Computed values

ZnPt₂MgBa (I4̄m2) by hybrid DFT (HSE06) => ΔE_f -0.78 eV per atom
CuYLa₂O₅ (P2₁/m) by DFT (r2SCAN) => ΔE_f -3.07 eV per atom
In₂Au₅Ge₂ (C2/m) by DFT (r2SCAN) => ΔE_f -0.05 eV per atom
Zr₃HfN (Pm3̄m) by DFT-LDA (remark: doubtful: it includes the strain energy of another functional's geometry) => ΔE_f -0.86 eV per atom
BaPd2Al (Pmmn) by DFT (PBEsol) => ΔE_f -0.69 eV per atom
Pd₂Lu₇Te₂ (Imm2) by r2SCAN+rVV10 => ΔE_f -0.89 eV per atom
Ti₂ZrSe₆ (R3̄) by r2SCAN+D3(BJ) => ΔE_f -1.38 eV per atom
ZrPd4Au3 (I4/mmm) by DFT (r2SCAN) => ΔE_f -0.47 eV per atom
ThPd₃Rb₂S₆ (Fmmm) by r2SCAN+rVV10 => ΔE_f -1.23 eV per atom
Au₂SrBa (Amm2) by DFT (r2SCAN) => ΔE_f -0.79 eV per atom
GaAuV₂ (P4/mmm) by DFT (r2SCAN) => ΔE_f -0.29 eV per atom
FePSe (P2₁/c) by DFT (r2SCAN) => ΔE_f -0.39 eV per atom
Co₂NiFeZr₈ (P422), superlattice with 1/1 periodicity by DFT (r2SCAN) => ΔE_f -0.16 eV per atom
Cu₂PtNiSr₄P₄ (Imm2) by hybrid DFT (HSE06) => ΔE_f -0.99 eV per atom
B₂S₃ (P2₁/c) by r2SCAN+rVV10 => ΔE_f -0.48 eV per atom; vs experiment: formation enthalpy = -0.523 eV/atom (monoclinic, 298 K)
VW₂NbC₄ (Cmm2) by PET-OMat-S (machine-learned potential) => ΔE_f -0.18 eV per atom
Zr3SnN (Cmcm) by DFT (r2SCAN) => ΔE_f -1.14 eV per atom
AuCs₅O₂Te (P4/mmm) by DFT (r2SCAN) => ΔE_f -1.19 eV per atom
NiB₃ (P2₁) by DFT (r2SCAN) => ΔE_f -0.04 eV per atom
SrLaAuZn (P4mm) by DFT (r2SCAN) => ΔE_f -0.54 eV per atom
Ni₂TiMg₃ (Fd3̄m) by DFT (r2SCAN) => ΔE_f -0.25 eV per atom
YClIBr (C2) by rVV10 => ΔE_f -2.15 eV per atom
Mg2Ni21B6 (Fm-3m) by DFT (r2SCAN) => ΔE_f -0.27 eV per atom
In₂Ca₃Br₈ (C2/m) by r2SCAN+rVV10 => ΔE_f -1.78 eV per atom
BaCrP₂O₈ (C2/m) by r2SCAN+U => ΔE_f -2.68 eV per atom
VTaP₄ (Cm) by DFT (r2SCAN) => ΔE_f -0.68 eV per atom
ZnFe₂C (R3m) by DFT (r2SCAN) => ΔE_f 0.17 eV per atom
PaLi₂Cs₂Te₄ (C2/m) by r2SCAN+rVV10 => ΔE_f -1.29 eV per atom
AuMgSr (P4/nmm) by DFT (r2SCAN) => ΔE_f -0.63 eV per atom
Zn₄SSe₂Te (Pmm2) by WC => ΔE_f -0.56 eV per atom
ZnNbI₄ (C2/m) by rev-vdW-DF2 => ΔE_f -0.62 eV per atom
NiSrAs₂ (Cmcm) by vdW-DF (remark: doubtful: it includes the strain energy of another functional's geometry) => ΔE_f -0.67 eV per atom